First-principles data

zircon-type scandium vanadate
functional: derived from perturbation theory for the dielectric response (r2SCAN)
largest principal refractive index: 2.28
largest principal value of Z*(Sc): 4.67 e

WOBr3 (tungsten oxytribromide) (Immm, #71)
functional: derived from perturbation theory for the dielectric response (r2SCAN)
largest principal refractive index: 2.82
largest principal value of Z*(W): 11.73 e

PdSeS (P2_12_12_1, #19)
functional: derived from perturbation theory for the dielectric response (r2SCAN)
largest principal refractive index: 4.03
average Born effective charge of Pd: -0.54 e

V2Mo2O11 (C2/m, #12)
functional: derived from perturbation theory for the dielectric response (r2SCAN)
largest principal refractive index: 2.67
largest principal value of Z*(Mo): 11.95 e

KAg2SbS4 (I-42m)
functional: derived from perturbation theory for the dielectric response (r2SCAN)
largest principal refractive index: 2.55
average Born effective charge of Sb: 3.17 e